DFT results

Q: What does DFT-r2SCAN give for Ca₂Ir₂GaAl [Ibam]?
A: The elastic constant C44 is 34.9 GPa, the elastic constant C55 is 36.6 GPa and the elastic constant C66 is 35.5 GPa.

Q: What does DFT-r2SCAN give for Mg4MnS5 [C2/m]?
A: The elastic constant C46 is 2.0 GPa.